Calculated properties

According to r²SCAN+rVV10, K2PdSe2 in Immm, no. 71 has a V_zz(K) of 1.42 ×10²¹ V/m², a K-site field-gradient asymmetry parameter of 0.45, a size of the K NMR quadrupolar coupling C_Q of 2.07 MHz, a K NQR frequency ν_NQR (highest line) of 1.07 MHz, a V_zz(Se) of -20.9 ×10²¹ V/m² and a Se-site field-gradient asymmetry parameter of 0.17.

According to r2SCAN meta-GGA, ZrTiN2 in P4/mmm, no. 123 has a calculated density of 6.350 g/cm3, an average distance from each atom to its closest neighbor of 2.212 angstrom, an a of 3.143 angstrom, a unit-cell edge length c of 4.424 angstrom and a minimum Ti–neighbor distance d_min of 2.212 angstrom.

At the the RPA on formation and cohesion (on r²SCAN's orbitals) level, Pd2Sn2S15 in P1, no. 1 (remark: from white Sn) shows a RPA formation energy of -0.22 eV per atom.

According to r2SCAN meta-GGA, SrPd2Ag3 in P6/mmm, no. 191 has an imaginary part of the dielectric constant due to interband transitions at 3 eV of 8.6 and an imaginary part of the dielectric constant due to interband transitions at 5 eV of 3.2.